Calculated properties

1. TaNaN2 (R-3m): r²SCAN cell volume (hexagonal axes) 142.7 Å³, number of atoms in the cell 12, volume per atom 11.89 Å³
2. zinc-blende ZnSe (F-43m): PBEsol+D3(BJ) volume of the unit cell (Z = 4) 173.5 Å³, volume per atom 21.69 Å³
3. CuAuCs2O2 (C2/m): r²SCAN volume of the conventional unit cell (Z = 2) 338.0 Å³, volume per atom 28.17 Å³
4. beta-V2Zn2O7: r²SCAN unit cell volume (22 atoms) 266.6 Å³
5. Ag3CsS2 (C2/m): r2SCAN+rVV10 volume of the unit cell 568.8 Å³, number of atoms in the cell 24
6. rutile MgF2 (P42/mnm): GGA-PBE volume of the conventional unit cell (Z = 2) 69.80 Å³
7. PrYAl4 (F-43m): GGA-PBE unit cell volume (24 atoms) 501.8 Å³, volume per atom 20.91 Å³
8. ordered MgSe0.5Te0.5 (R-3m): r²SCAN conventional cell volume (hexagonal axes) 279.3 Å³, number of atoms in the cell 12
9. Al3Ga2Mg2 (C2/m): GGA-PBEsol cell volume 254.3 Å³, number of atoms in the cell 14, volume per atom 18.16 Å³
10. MnCd4Se2Te3 (Imm2): GGA-PBEsol (remark: not the ground state) conventional cell volume 616.6 Å³, number of atoms in the cell 20
11. FeTiB2O6 (P2/c): r2SCAN+U unit cell volume 186.8 Å³, number of formula units Z 2, volume per atom 9.340 Å³
12. ZrSn3O8 (Immm): rigid-ion Morse (force field) unit-cell volume (Z = 2) 292.5 Å³
13. AgIn3Sb2Te2 (P-4m2): SCAN+rVV10 cell volume V (Z = 1) 270.5 Å³
14. Zn2Mg3Te5 (I-4m2): r2SCAN+rVV10 volume of the unit cell 625.0 Å³, number of formula units Z 2
15. RuMnSe2 (P-4m2): r2SCAN+rVV10 unit-cell volume (4 atoms) 81.68 Å³
16. Co6ZrSi4 (P-6m2): r²SCAN volume of the unit cell 129.1 Å³, number of formula units Z 1, volume per atom 11.74 Å³